Simulation summary

1. cubic Si (110) deposited on orthorhombic Sc₂Se₃ (001): r2SCAN+rVV10 work of separation 1.40 J/m², shortest distance across 2.38 Å, interface dipole 0.78 eV
2. HgBaO₂ (space group R3̄m, #166): DFT (r2SCAN) energy above hull 0.0 meV/atom, cohesive energy 3.82 eV/atom, density 6.44 g/cm³, formation energy with spin-orbit coupling -1.792 eV/atom
3. Sr2Ni3PdGe4 (space group P-4m2): DFT (r2SCAN) permittivity at 633 nm (ε1) -7.1, permittivity at 633 nm (ε2) 10
4. BiCu₃O₈Se₂Cl francisite: r2SCAN+rVV10 shifted to the HSE06 gap refractive index at long wavelengths 2.00, electronic permittivity 4.01, refractive index at 589 nm 2.06, birefringence at long wavelengths 0.063, birefringence at 589 nm 0.078, Abbe number 23
5. MnPb₂SbO₈ (space group C2/m, #12): DFT (r2SCAN) electrons per atom (filled shells, Sb 5s) 0.7, band centre from the Fermi level (filled shells, Sb 5s) -9.26 eV, electrons per atom (filled shells, Sb 5p) 1.0, band centre from the Fermi level (filled shells, Sb 5p) -5.73 eV, electrons per atom (filled shells, O 2p) 5.0, band centre from the Fermi level (filled shells, O 2p) -3.64 eV
6. AuAsO₄ (space group I4̄, #82): DFT (PBEsol) (remark: doubtful: two programs disagree under PBEsol) energy of formation -0.72 eV per atom
7. SnMnZn (space group P4/nmm, #129): DFT (r2SCAN) (remark: not the ground state) density of states within about 0.2 eV of the Fermi level 0.482 states/eV per atom, spin polarisation near the Fermi level -37.94 %, largest spin moment on one atom 3.708 μB
8. La3AgO6 (space group P2/m), Mg on La's site, site 2n at 0.39 0.5 0.23: r2SCAN with HSE06 band edges transition level above valence band (+2/+1) 0.92 eV, transition level below conduction band (+2/+1) 1.55 eV, transition level above valence band (+1/-1) 1.08 eV, transition level below conduction band (+1/-1) 1.39 eV